1. thallium lutetium sulfide TlLuS<sub>2</sub> (space group No. 166): r²SCAN+rVV10 cell volume (hexagonal axes, 12 atoms) 295.0 Å³
2. LiH<sub>2</sub>SeI (space group No. 4): r²SCAN+D4 volume of the conventional unit cell 237.6 Å³, number of atoms in the cell 10, volume per atom 23.76 Å³
3. sodium strontium cadmium antimonide Na<sub>2</sub>SrCdSb<sub>2</sub> (space group No. 26): GGA-PBEsol conventional cell volume (12 atoms) 344.9 Å³, volume per atom 28.74 Å³
4. iron selenide Fe<sub>9</sub>Se<sub>8</sub> (space group No. 225): SevenNet-l3i5 (machine-learned potential) conventional cell volume (68 atoms) 1248 Å³
5. Co4Ga3Al (space group P4/mmm): SevenNet-0 (machine-learned potential) unit cell volume 95.29 Å³, number of formula units Z 1
6. TiMo2 (space group Cmcm): SevenNet-0 (machine-learned potential) conventional cell volume (12 atoms) 190.7 Å³
7. In<sub>2</sub>NSb (space group No. 115): TPSS unit-cell volume 97.46 Å³, number of formula units Z 1
8. SnGePAs (space group No. 160): N12 volume of the conventional unit cell (hexagonal axes, 12 atoms) 288.6 Å³